Simulation summary

| crystal | symmetry | case | method | best power factor with holes, as a mean over directions, by a model fitted to full matrix elements [μW/(cm K²)] |
|---|---|---|---|---|
| HfSeS | P3m1 | carriers: holes | a model fitted to full electron-phonon transport (PBEsol, on bands fitted to HSE06's, with spin-orbit coupling) | 4.9 |
| zinc-blende BP | - | carriers: holes | a model fitted to full electron-phonon transport (PBEsol, on bands fitted to HSE06's, with spin-orbit coupling) | 120.0 |